Li2AgAuTiS4 (I222)
functional: r2SCAN meta-GGA
mean high-frequency relative permittivity: 5.681
zero-frequency electronic refractive index (directional average): 2.384

Ba3AsBr3 (Pm-3m), on the lattice of Sr3AsBr3
functional: r2SCAN+D3(BJ)
remark: doubtful
mean high-frequency relative permittivity: 5.831
zero-frequency electronic refractive index (directional average): 2.415

Zn$_{2}$PBr (I$\bar{4}$2d)
functional: PBEsol+U
mean high-frequency relative permittivity: 6.268
zero-frequency electronic refractive index (directional average): 2.504
linear birefringence (e-ray index minus o-ray index): 0.041

SrBi$_{2}$S$_{4}$ (Cmcm)
functional: GGA-PBEsol
remark: doubtful
mean high-frequency relative permittivity: 11.51
zero-frequency electronic refractive index (directional average): 3.392